{"compound": "GaCdSbTe", "space_group": "R3m", "method": "r2SCAN", "total spin moment per formula unit [μB]": 0.00}
{"compound": "Ta5Pd2H5", "space_group": "I4mm", "method": "r2SCAN", "total spin moment per formula unit [μB]": 0.00}
{"compound": "Ti₄O₃N₂", "space_group": "C2", "method": "r2SCAN", "total spin moment per formula unit [μB]": 0.00}
{"compound": "corundum-type Ti₂O₃", "space_group": "R3̄c", "method": "B3LYP", "remark": "in its own antiferromagnetic order", "total spin moment per formula unit [μB]": 0.00}
{"compound": "normal spinel Ga₂MnO₄", "method": "LDA+U", "total spin moment per formula unit [μB]": 0.00}
{"compound": "Sn₄AlCu₃Ir₂Hf₅", "space_group": "P1", "method": "r2SCAN", "total spin moment per formula unit [μB]": 0.00}
{"compound": "MoMnO₄", "space_group": "Cmcm", "method": "r2SCAN+U", "total spin moment per formula unit [μB]": 0.00}
{"compound": "IrCo₃", "space_group": "Imm2", "method": "r2SCAN", "total spin moment per formula unit [μB]": 6.0}
{"compound": "Zr₃Sm₂Ge₄", "space_group": "P2₁/c", "method": "r2SCAN", "remark": "4f moments left out; the magnetic order is undecided", "total spin moment per formula unit [μB]": 0.24}
{"compound": "MnBaSb₂", "space_group": "Imm2", "method": "r2SCAN", "total spin moment per formula unit [μB]": 0.00}
{"compound": "Rh₂CoSc₅", "space_group": "Pbam", "method": "r2SCAN", "total spin moment per formula unit [μB]": 0.00}
{"compound": "GaK₃F₆", "space_group": "Fm3̄m", "method": "r2SCAN", "total spin moment per formula unit [μB]": 0.00}